crystal	symmetry	method	result
ordered Hf₀.₅Zr₀.₅S₃	#6	PBE+D3(BJ)	conventional cell volume 160.3 Å³; number of atoms in the cell 8
Hf₂TaC₃	#164	rev-vdW-DF2	conventional cell volume 71.35 Å³; number of atoms in the cell 6
HfNbC	#31	r2SCAN	conventional cell volume (Z = 2) 90.96 Å³
Zr₃SSe₅	#8	r2SCAN+rVV10	conventional cell volume 454.8 Å³; number of atoms in the cell 18
PtPdTe₄	#12	PBEsol	conventional cell volume 288.7 Å³; number of formula units Z 2
PdB	#141	r2SCAN	conventional cell volume (Z = 8) 169.1 Å³
Al₂PSb	#26	PET-OMAD-S (machine-learned potential)	conventional cell volume 195.0 Å³; number of formula units Z 2; volume per atom 24.37 Å³
Ga₃As₃N₈	#6	PET-OMat-S (machine-learned potential)	conventional cell volume (14 atoms) 180.2 Å³
KLi₂NbSe₄	#121	r2SCAN+rVV10	conventional cell volume 424.6 Å³; number of atoms in the cell 16
Co₃Cu₅	#47	r2SCAN	conventional cell volume (8 atoms) 89.84 Å³
Y₂Pd₁₂BiSb	#139	PBEsol	conventional cell volume (Z = 2) 526.9 Å³
Cr₇(PO₄)₆	#2	r2SCAN+rVV10	conventional cell volume 398.5 Å³; number of atoms in the cell 37
La₄Sn₃Sb₈	#12	r2SCAN+rVV10	conventional cell volume (Z = 2) 899.4 Å³
FeC₂N₂S₂	#12	rev-vdW-DF2	conventional cell volume 225.7 Å³; number of formula units Z 2
YSc₂N₃	#71	PBE	conventional cell volume (Z = 2) 151.6 Å³
cubic Y2O3	Ia-3	LDA	conventional cell volume 1143 Å³; number of formula units Z 16